monoclinic Fe₂Ni₂Pd₃ (space group C2/m, no. 12) by r²SCAN => formation energy -0.07 eV per atom
humboldtine (FeC₂O₄·2H₂O) by r2SCAN+U+rVV10 => rms displacement at 298 K (C, a) 0.135 Å, rms displacement at 298 K (C, b) 0.097 Å, rms displacement at 298 K (C, c) 0.121 Å, rms displacement at 298 K (O, a) 0.168 Å, rms displacement at 298 K (O, b) 0.114 Å, rms displacement at 298 K (O, c) 0.142 Å